DFT results

## Fe9In2GeC3 (P-3m1, #164)
GGA-PBEsol results
cell volume V: 161.8 Å³
number of formula units Z: 1
volume per atom: 10.79 Å³

## Ta2NbRh3 (P4/mmm, #123)
r2SCAN meta-GGA results
cell volume V: 93.72 Å³
number of atoms in the cell: 6

## Zr2FeGaC (P4/mmm, #123)
r²SCAN+rVV10 results
remark: not the ground state
cell volume V (Z = 1): 78.38 Å³
volume per atom: 15.68 Å³

## Ti2Al (Cmcm, #63)
PET-OMat-S (machine-learned potential) results
cell volume V (Z = 4): 198.8 Å³
volume per atom: 16.57 Å³

## rhodium vanadate (P-42_1m, #113)
r2SCAN meta-GGA results
cell volume V (12 atoms): 120.8 Å³

## BaMg4Ge2 (Cmmm, #65)
GGA-PBEsol results
cell volume V: 333.3 Å³
number of atoms in the cell: 14

## uranium monobismuthide (Fm-3m, #225)
GGA-PBEsol results
cell volume V: 243.2 Å³
number of atoms in the cell: 8

## TaVNi8 (Pmmm)
r2SCAN meta-GGA results
cell volume V: 114.0 Å³
number of formula units Z: 1

## BaRhInSn (R3m, #160)
PET-OMat-S (machine-learned potential) results
cell volume V (hexagonal axes): 349.0 Å³
number of atoms in the cell: 12

## silicon carbide (R3m, #160)
GFN1-xTB (tight binding) results
remark: doubtful: it relaxed to a cell whose proportions differ from the given one's by over 8%
cell volume V (hexagonal axes): 291.2 Å³
number of atoms in the cell: 24

## antifluorite lithium selenide
PET-OMAD-S (machine-learned potential) results
cell volume V (Z = 4): 210.4 Å³

## CaAu2Al (R-3m)
PET-OMAD-S (machine-learned potential) results
cell volume V (hexagonal axes): 250.9 Å³
number of atoms in the cell: 12
volume per atom: 20.91 Å³